DFT results

RuCuAl4 [R-3m] by MACE-MPA-0 (machine-learned potential) -> atomic volume 16.7 Å³/atom